Calculated properties

- RbTlMgF4 in I4mm, 300 K: DFT-r2SCAN lattice thermal conductivity (a) 2.0 W/(m K), lattice thermal conductivity (b) 2.0 W/(m K), lattice thermal conductivity (c) 0.63 W/(m K)
- scheelite SrWO4, 600 K: DFT-r2SCAN lattice thermal conductivity (a) 1.7 W/(m K), lattice thermal conductivity (b) 1.7 W/(m K), lattice thermal conductivity (c) 1.7 W/(m K)
- Cu2MgSnTe4 in I-42m, 300 K: r²SCAN+rVV10 lattice thermal conductivity (a) 6.4 W/(m K), lattice thermal conductivity (b) 6.4 W/(m K), lattice thermal conductivity (c) 5.1 W/(m K)
- Ni4Ta2O9 in P-3c1, at 300 K: r²SCAN+U lattice thermal conductivity 8.2 W/(m K), isotopically pure lattice thermal conductivity 8.3 W/(m K), lattice thermal conductivity in 100 nm grains 4.4 W/(m K), lattice thermal diffusivity 2.7 mm²/s, isochoric heat capacity 3.01 MJ/(m³ K), heat capacity weighted anharmonic linewidth percent of frequency 2.1
- CdBe2Se3 in Fdd2, 300 K: DFT-r2SCAN lattice thermal conductivity (a) 6.7 W/(m K), lattice thermal conductivity (b) 6.4 W/(m K), lattice thermal conductivity (c) 6.6 W/(m K)
- Cu2Ga2SeS3 in C2, 600 K: DFT-r2SCAN lattice thermal conductivity 4.1 W/(m K), isotopically pure lattice thermal conductivity 4.1 W/(m K), lattice thermal conductivity in 100 nm grains 2.2 W/(m K), lattice thermal diffusivity 1.9 mm²/s, isochoric heat capacity 2.09 MJ/(m³ K), heat capacity weighted anharmonic linewidth percent of frequency 6.0
- Na2ZnB6O11 in C2/c, 300 K: DFT-r2SCAN lattice thermal conductivity 1.2 W/(m K), isotopically pure lattice thermal conductivity 1.2 W/(m K), lattice thermal conductivity in 100 nm grains 1.2 W/(m K), isochoric heat capacity 2.24 MJ/(m³ K)
- BaV(PO4)2 in C2/m, 600 K: r²SCAN+U lattice thermal conductivity 1.6 W/(m K), isotopically pure lattice thermal conductivity 1.6 W/(m K), lattice thermal conductivity in 100 nm grains 1.5 W/(m K), lattice thermal diffusivity 0.59 mm²/s, isochoric heat capacity 2.65 MJ/(m³ K), heat capacity weighted anharmonic linewidth percent of frequency 7.0